Simulation summary

Formula  Symmetry  System  Theory  Remark  Magnetization M [μ_B/atom]  experiment
zirconium titanium platinum nitride (Zr2TiPtN)  P4/mmm, #123  -  r²SCAN  -  0.15  -
cesium osmium sulfide (Cs3OsS4)  I4/mmm, #139  -  TASK  -  0.12  -
Ba2ZnTeO6  Fm-3m  -  r²SCANh  -  0.00  -
C6H6Cl6FeO9Ru2  P-1, #2  under an applied pressure of 1.5 GPa  DD-RSH-CAM  -  0.13  -
perovskite CrSmO3  -  -  AM05  in its own antiferromagnetic order; 4f moments left out  0.00  -
Eu2YTaO7  Cmcm  -  r²SCAN  -  1.09  -
barium gold arsenide (Ba6AuAs)  P-31c, #163  -  r²SCAN  -  0.01  -
PdAg4Au7  P-1  -  r²SCAN  -  0.00  -
silver ruthenium sulfide (Ag3RuS8)  R-3, #148  -  r²SCAN+rVV10  -  0.00  -
potassium titanium oxide (K2TiO3)  Cmcm, #63  -  r²SCAN+rVV10  -  0.00  -
cobalt palladium selenide (Co5PdSe12)  C2/m, #12  -  r²SCAN+rVV10  -  0.00  -
CaSr3B8O16  Pba2, #32  -  r²SCAN  -  0.00  -
perovskite NiKF3  Pm-3m, #221  -  r²SCAN+U  -  0.00  -
LiPt3 intermetallic  I4/mmm, #139  -  r²SCAN  -  0.00  -
Nb3Mn intermetallic  P4/nmm, #129  -  HSE06  not the ground state  0.85  -
MgSb2S4  R-3m, #166  -  r²SCAN+rVV10  -  0.00  -
Mn2Ru3Pt2Ni3 intermetallic  P4/mmm, #123  -  AM05  -  0.62  -
Ge3N4  P31c, #159  -  r²SCAN  -  0.00  -
Mg3WN4  Pmn21  -  r²SCAN  -  0.00  -
HfCo2Sn intermetallic  Pm-3m, #221  -  r²SCAN  doubtful  0.50  HfCo2Sn (Fm-3m): saturation moment per atom = 0.388 μB (at 4.2 or 5 K)
LaFe2Al  R-3m  -  rSCAN  -  0.96  -
Ti2Ir3Sn2 intermetallic  R3m, #160  -  r²SCAN  -  0.14  -
Co3OF5  Pmn21, #31  -  r²SCAN+U  -  0.00  -
potassium cerium bismuth selenide (K2CeBiSe4)  P2/m, #10  -  r²SCAN+rVV10  -  0.00  -